Within r2SCAN, monoclinic K₂AgF₄ in P2₁/c is found to have a mean phonon frequency (K) of 139 cm-1, a mean phonon frequency (Ag) of 142 cm-1 and a mean phonon frequency (F) of 234 cm-1.